Crystal, Symmetry, Theory, Result
monoclinic NaNi2CoO6, C2/m, r²SCAN+U, volume of the unit cell 224.4 Å³; number of atoms in the cell 20
trigonal VNbMo4, P-3m1, r2SCAN, volume of the conventional unit cell 93.38 Å³; number of atoms in the cell 6; volume per atom 15.56 Å³
trigonal HfTi2O6, P-31m, r²SCANh, unit cell volume 97.92 Å³; number of formula units Z 1
monoclinic CaAg2SiSe2S2, C2, r²SCAN+D3(BJ), volume of the unit cell 354.9 Å³; number of formula units Z 2